vdW-DF3-opt2 predicts that Na2IrO3 in C2/m has a spin moment of Ir of 0.45 μB. As measured, it has an ordered moment of 0.22 μB (for Ir, zigzag order, neutron diffraction).